## tetragonal BiTlPd2 in P4/nmm, tetragonal
PBE results
unit cell volume: 195.5 Å³
number of formula units Z: 2

## B20 CoSi
PBE results
cell volume V: 87.59 Å³
number of atoms in the cell: 8

## Ir16Si9 in Fm-3m
PBEsol results
unit-cell volume (Z = 4): 1433 Å³

## monoclinic InAg in P2/m, monoclinic
PBEsol results
cell volume V (Z = 1): 39.69 Å³

## orthorhombic In2SrO4 in Pnma, orthorhombic
r2SCAN results
volume of the conventional unit cell: 372.1 Å³
number of atoms in the cell: 28

## tetragonal Ta10Cu9F60 in I4/m, tetragonal
r²SCAN+U results
unit cell volume (158 atoms): 3873 Å³

## rhombohedral PdSrBr6 in R-3m, rhombohedral
PET-MAD-S 1.6+D3(BJ) (machine-learned potential) results
remark: doubtful: it relaxed to a cell whose proportions differ from the given one's by over 8%
unit-cell volume (hexagonal axes, Z = 3): 739.6 Å³
volume per atom: 30.82 Å³

## orthorhombic NiCa2LiN2 in Pmmm, orthorhombic
r²SCAN+rVV10 results
conventional cell volume (6 atoms): 89.88 Å³

## Nb4TaCN4 in P-6m2
rev-vdW-DF2 results
unit cell volume: 110.8 Å³
number of atoms in the cell: 10

## trigonal AlPd3Sc2 in P-3m1, trigonal
r2SCAN results
unit cell volume (12 atoms): 199.2 Å³

## cubic Zr3ScN in Pm-3m, cubic
HSE06 results
unit cell volume: 94.58 Å³
number of atoms in the cell: 5
volume per atom: 18.92 Å³

## tetragonal InIr5Y2B2 in P4/mbm, tetragonal
r2SCAN results
unit cell volume (20 atoms): 300.2 Å³
volume per atom: 15.01 Å³